DFT results

crystal; space group; system; method; remark; result
La-Rh-Ga compound La2Rh2Ga; Cmce, orthorhombic; (110) surface plane, 10.1 Å film; HSE06; doubtful: it includes the strain energy of another functional's geometry; surface energy per unit area 1.12 J/m^2
RbCrP2Se5S2; C2, monoclinic; -; r2SCAN+rVV10; -; largest magnetic moment from the spin density integrated over an atomic sphere 2.78 μ_B
BaTa6O16 (barium tantalum oxide); Amm2, orthorhombic; neutral v_{Ba}, Ba-rich; r2SCAN; -; defect formation energy (no ionic relaxation) 9.90 eV
Cu-Pd-Sn compound CuPd2Sn; Fm-3m, cubic; on the lattice of HfPd2Sn; PET-OMat-S (machine-learned potential); without LO-TO splitting; highest optical phonon frequency at Γ 117 cm⁻¹
CsKPbO3 (cesium potassium lead oxide); C2/c, monoclinic; -; r2SCAN; -; "DOS effective mass m_d* of the conduction band 0.54 m_0; effective DOS N_c (T = 300 K) 9.9e+18 cm^-3; energy distance from the lowest conduction band to the next 1.89 eV; hole eff. mass 3.1 m_0; m*_DOS,h 11 m_0; 300 K effective density of valence-band states N_V 8.6e+20 cm^-3"
Pbcm PbO(100) on P4/ncc Sr3SiO5(110); -; -; r2SCAN+rVV10; -; "work of interfacial separation 0.52 J/m^2; shortest film–substrate distance 2.30 Å; interface dipole potential step ΔV 0.58 eV"
BaSrAuP (barium strontium gold phosphide); F-43m, cubic; -; r2SCAN+rVV10; -; "average QTAIM charge of Ba 1.28 e; average QTAIM charge of Sr 1.43 e; average QTAIM charge of Au -1.02 e; average QTAIM charge of P -1.69 e"
Cs12MnIr3F28 (cesium manganese iridium fluoride); Immm, orthorhombic; (110) surface plane; r2SCAN; -; surface energy per unit area 0.17 J/m^2
Ni-Pt compound NiPt; I4/mmm, tetragonal; -; r2SCAN; -; "stiffness coefficient c11 331 GPa; stiffness coefficient c12 191 GPa; stiffness coefficient c13 194 GPa; stiffness coefficient c33 315 GPa; stiffness coefficient c44 116 GPa; stiffness coefficient c66 122 GPa"
CoAg7; I4/mmm; -; MACE-MPA-0 (machine-learned potential); not the ground state; heat of formation 0.18 eV/atom
Ga7AlP8 (gallium aluminum phosphide); F-43m, cubic; conduction-band electrons; r2SCAN + spin-orbit coupling; -; "S (900 K, doping 1e+18 cm⁻³) -681 uV/K; S (900 K, doping 1e+19 cm⁻³) -483 uV/K; S (900 K, doping 1e+20 cm⁻³) -290 uV/K; S (900 K, doping 1e+21 cm⁻³) -137 uV/K"
GeIrS3; P21/m; -; r2SCAN+rVV10; -; "shortest Ge–S bond length 2.32 Å; shortest Ir–S bond length 2.37 Å"
CaMgSn; Pnma; holes; HSE06 + spin-orbit coupling; -; "S (900 K, doping 1e+18 cm⁻³) -44 uV/K; S (900 K, doping 1e+19 cm⁻³) -38 uV/K; S (900 K, doping 1e+20 cm⁻³) 19 uV/K; S (900 K, doping 1e+21 cm⁻³) 66 uV/K"
LaYPd4Sn2; R-3m; -; r2SCAN; -; "L* 70; redness (a*) 4; colour coordinate b* 11; chroma (C*_ab) 12"
alpha-vanadyl sulfate; -; at 300 K; r2SCAN+U+rVV10; -; "median speed of heat-carrying phonons along the highest-κ direction 2.9 km/s; median relaxation time τ of the heat carriers in the direction of maximum thermal conductivity 8.7 ps"
edgarbaileyite (Hg6Si2O7); -; -; r2SCAN; -; "O rms displacement from equilibrium along a, ⟨u_a²⟩^(1/2), at 298 K 0.093 Å; square root of the b-axis mean-square displacement of O at 298 K 0.143 Å; rms displacement of O along c at 298 K 0.137 Å"
amorphous Si42S58; -; -; r2SCAN+rVV10; a learned potential made the glass; "material density 1.794 g/cm^3; Young modulus 20.359 GPa; mean coordination number 2.843; mean bond length 2.182 Å; formation energy per atom (E_form) -0.503 eV/atom"
Li2Al2SiO6; C222, orthorhombic; -; AFQMC on cohesion (against r2SCAN); -; auxiliary-field quantum Monte Carlo correction to the cohesive energy 0.01 eV/atom
CuIn3As2Se2; P-4m2; -; r2SCAN+rVV10; -; "stiffness coefficient c11 104 GPa; stiffness coefficient c12 31.2 GPa; stiffness coefficient c13 51.2 GPa; stiffness coefficient c33 80.1 GPa; stiffness coefficient c44 34.1 GPa; stiffness coefficient c66 15.8 GPa"
Sr-Au-Ga compound SrAu4Ga4; P4_2/nmc, tetragonal; -; r2SCAN; -; "average QTAIM charge of Sr 1.50 e; average QTAIM charge of Au -0.88 e; average QTAIM charge of Ga 0.51 e"
Ga6AlInAs6Sb2; Pm, monoclinic; -; PET-MAD-S 1.6 (machine-learned potential); -; heat of formation -0.38 eV/atom
La2SbSe; Imma; -; PET-OMat-S (machine-learned potential); -; "S-wave velocity of the polycrystalline material 2.183 km/s; Debye temperature derived from elastic moduli 228.7 K"
LaBi3Se6; P21/m; interstitial Bi, in the growth that favours it most; r2SCAN+rVV10 with HSE06 band edges; further charges may be stable; "ΔE_f(q = +3) with the Fermi energy at the VBM -1.44 eV; ΔE_f(q = +2) with the Fermi energy at the VBM -0.52 eV; ΔE_f(q = +1) with the Fermi energy at the VBM 0.44 eV; ΔE_f(q = 0) with the Fermi energy at the VBM 2.01 eV"
Sc-Nb-Pt compound ScNb2Pt9; P4/mmm, tetragonal; -; r2SCAN; -; ρλ product along the least favorable axis 57.3 ×10⁻¹⁶ Ω m²
EuIBr; Pnma, orthorhombic; -; r2SCAN+rVV10 shifted to the HSE06 gap; -; "optical absorption edge at 1 μm⁻¹ (direct transitions only) 3.28 eV; calculated energy difference ΔE (absorption onset minus band gap) 0.18 eV; optical absorption edge at 10 μm⁻¹ (direct transitions only) 4.30 eV; direct-transition absorption coefficient α(589 nm) 0.00 per μm; ideal solar cell efficiency for a 0.5 μm thick absorber with direct absorption only 2.2 %"
TlNBr; P2_1/c, monoclinic; -; r2SCAN+rVV10; -; heat of formation -0.59 eV/atom
Ca2BiGaO6 (calcium bismuth gallium oxide); P2_1/c, monoclinic; La_{Ca}; r2SCAN with HSE06 band edges; further charges may be stable; trap depth E_c − E_t (+/0) 0.02 eV
calcium gallogermanate (Ca3Ga2Ge4O14); C2, monoclinic; -; r2SCAN; -; "main component V_zz of the EFG tensor at Ga -8.11 ×10²¹ V/m²; quadrupole asymmetry parameter for gallium 0.48; magnitude of the Ga quadrupole coupling constant 33.5 MHz; max. NQR freq. (Ga) 17.4 MHz"
Sc3NbO; Pm-3m; -; HSE06; -; DOS within ~0.2 eV of E_F 0.801 states/eV per atom
C7H7N5S; C2/c, monoclinic; -; r2SCAN+rVV10; -; energy separation ΔE to the next valence band 0.00 eV
Ni13ZnGe8 (nickel zinc germanide); P3_121, trigonal; -; r2SCAN; -; "main component V_zz of the EFG tensor at Zn -4.22 ×10²¹ V/m²; quadrupole asymmetry parameter for zinc 0.05; magnitude of the Zn quadrupole coupling constant 12.4 MHz; max. NQR freq. (Zn) 3.73 MHz"
LaAu2ZnGe; I-4m2; -; r2SCAN; -; "Fermi-level DOS projected onto La 5d orbitals (per eV per La atom) 0.79; Fermi-level DOS projected onto La 4f orbitals (per eV per La atom) 0.11; Fermi-level DOS projected onto Au 5d orbitals (per eV per Au atom) 0.083; Fermi-level DOS projected onto Zn 3d orbitals (per eV per Zn atom) 0.008; Fermi-level DOS projected onto Ge 4s orbitals (per eV per Ge atom) 0.037; Fermi-level DOS projected onto Ge 4p orbitals (per eV per Ge atom) 0.33"